CoNi2Al in R-3m by r2SCAN meta-GGA (remark: another spin order may be lower) -> net magnetic moment 2.68 μB/formula unit
CaSi2O5 in Pnma by r²SCAN+rVV10 -> magnetic moment per formula unit 0.00 μB
Sr4ZnO5 in Pnma by r2SCAN meta-GGA -> net magnetic moment 0.00 μB per formula unit
MnCo3Si6 in P-3m1 by r2SCAN meta-GGA -> total magnetic moment 0.00 μB per formula unit
manganese(II) metasilicate in R-3 by optB88-vdW -> net moment 0.00 μB/formula unit
Ca4OS3 in Pmn21 by r2SCAN meta-GGA -> magnetic moment 0.00 μB per formula unit
CaPd3Sn2 in C2/m by r2SCAN meta-GGA -> net magnetic moment per formula unit 0.00 μB
NdBiOS2 in P4/nmm by vdW-DF3-opt2 (remark: 4f moments left out) -> magnetic moment per formula unit 0.00 μB
Fe2PtNi5 in P4/mmm by r2SCAN meta-GGA (remark: another spin order may be lower) -> magnetic moment 10.38 μB per formula unit
Ba6FeCoC8 in P-1 by BEEF-vdW (remark: another spin order may be lower) -> total spin moment 0.90 μB/formula unit
BaBe(OH)4 in P4bm by r²SCAN+rVV10 -> total spin moment 0.00 μB/formula unit
lithium monoboride in P63/mmc by DFT (PBE) -> net magnetic moment per formula unit 0.00 μB